Computed values

* Au4 In3 Sn3 (P3m1): r2SCAN meta-GGA (remark: metallic, and in good metals electrons carry most of the heat) bulk over shear modulus 4.43, longitudinal sound speed 3.09 km/s, transverse sound speed 1.29 km/s, mean sound speed 1.46 km/s, Debye temperature 151 K, minimum lattice thermal conductivity 0.38 W/(m K)
* Al1 As3 In2 (I-4m2): r2SCAN+rVV10 and r2SCAN mean longitudinal polar phonon 32 meV
* MgHfO3 (magnesium hafnate) (R-3), (10-11) surface plane, 17.5 Å thick film: GGA-PBEsol surface energy 1.56 J/m²
* Ca2CoTeO6 (P21/c): r2SCAN+U hole mass (along b) 2.4 m_e, hole mass (at 23° from a) 3.1 m_e, hole mass (at 23° from the normal to the ab plane) 3.7 m_e
* In1 S1 Sb1 (C2/m): HSE06 with spin–orbit coupling undoped conductivity over relaxation time (best conducting, 900 K) 0.0017 ×10¹⁸ per Ω m s, undoped conductivity over relaxation time (second, 900 K) 0.0015 ×10¹⁸ per Ω m s, undoped conductivity over relaxation time (third, 900 K) 0.0015 ×10¹⁸ per Ω m s
* Rb2HfF6 (P-3m1): HSE06+BSE binding energy of the lowest direct exciton 3.104 eV, energy of the lowest bright exciton 6.850 eV, refractive index at 589 nm with excitons 1.554
* Ca2NiZn2P3 (P63/mmc): r2SCAN meta-GGA site moments (Ni) 0.25 μB
* SnPbSi2CGe3 (Cm): HSE06 hybrid DFT density of states within about 0.4 eV of the Fermi level 0.065 states/eV per atom, energy of mixing from Sn2Si2CGe3 and Pb2Si2CGe3 in the Cm structure 17.46 meV/atom
* Ag3 Al6 In1 (P-3m1): TM (remark: doubtful) density of states within about 0.2 eV of the Fermi level 0.334 states/eV per atom
* Mg5 Sn1 Zn4 (P4/mmm): r2SCAN meta-GGA width of hyperbolic range 0.00 eV, mean interband ε2 from 800 to 2500 nm 54
* Al1 Ca1 Sr1 Zn1 (F-43m): r2SCAN meta-GGA states at the Fermi level per eV per atom of its element (Sr 4d) 0.55, states at the Fermi level per eV per atom of its element (Ca 3d) 0.42, states at the Fermi level per eV per atom of its element (Zn 3d) 0.008, states at the Fermi level per eV per atom of its element (Al 3p) 1.07
* ZrRuTe (F-43m): r2SCAN meta-GGA density 8.47 g/cm³
* Ca2 Ni4 Rh1 Sb3 (P-4m2): r2SCAN meta-GGA sizes of spin moments (with spin-orbit coupling, Rh) 0.32 μB
* Co1 Rh1 Y2 (P4/mmm): r2SCAN meta-GGA interband ε2 (3 eV) 13, interband ε2 (5 eV) 8.2
* Ag1 Hf1 Ti1 Zr1 (P4mm): r2SCAN meta-GGA mean Bader charge (Hf) 0.16 e, mean Bader charge (Zr) 0.34 e, mean Bader charge (Ti) 0.54 e, mean Bader charge (Ag) -1.04 e
* delafossite cuprous ferrite: r2SCAN+U shifted to the HSE06 gap refractive index at 589 nm (across c) 3.59, refractive index at 589 nm (along c) 3.35